{"compound": "RhSnTe", "space_group": "P21/c", "system": "at 600 K", "method": "DFT (r2SCAN)", "lattice thermal conductivity (kL) [W m-1 K-1]": 5.4, "κ_lat without phonon-isotope scattering [W m-1 K-1]": 5.5, "phonon thermal conductivity for a grain size of 100 nm [W m-1 K-1]": 3.6, "lattice thermal diffusivity [mm²/s]": 3.0, "isochoric heat capacity per unit volume [MJ/(m³ K)]": 1.81, "heat-capacity-weighted anharmonic linewidth (% of frequency)": 1.0}
{"compound": "KICl2", "space_group": "P21/c", "method": "r2SCAN+rVV10", "electron density-of-states effective mass [m_e]": 5.1, "electron effective density of states (Nc) at 300 K [per cm³]": 2.9e+20, "splitting between the lowest and second-lowest conduction bands [eV]": 0.00, "valence-band hole effective mass [m_e]": 16, "density-of-states mass md* for holes [m_e]": 13, "effective DOS Nv (T = 300 K) [per cm³]": 1.2e+21}